First-principles data

compound & symmetry & method & result \\
\hline
ZnNa2SiTe4 & I-4 & HSEsol & conventional cell volume (16 atoms) 509.2 Å³ \\
CeTl2LiF6 & Fm-3m & r2SCAN+U & conventional cell volume 655.6 Å³; number of formula units Z 4 \\